Formula  Space group  Functional  Result
GeSi₃  R-3m  r2SCANh  volume of the unit cell (hexagonal axes) 495.0 Å³; number of formula units Z 6
FeVN₂  P6₃/mmc  DFT-r2SCAN  volume of the unit cell (Z = 2) 71.04 Å³
Pb₃HgSe₄  R3m  PET-OMAD-S (machine-learned potential)  volume of the unit cell (hexagonal axes, 24 atoms) 843.0 Å³
Ag₄IrNiAl₆  P4mm  SevenNet-l3i5 (machine-learned potential)  volume of the unit cell 185.4 Å³; number of formula units Z 1
AlOsO4  I41md  DFT-r2SCAN  volume of the unit cell (24 atoms) 237.6 Å³
TaVC  P3m1  PET-OMat-S (machine-learned potential)  volume of the unit cell (Z = 5) 187.3 Å³
Ca₂Mg₂Se₃S  Amm2  DFT (LDA)  volume of the unit cell 373.6 Å³; number of formula units Z 2; volume per atom 23.35 Å³
RaPtI₆  P4₂/m  r2SCAN+rVV10  volume of the unit cell (16 atoms) 657.9 Å³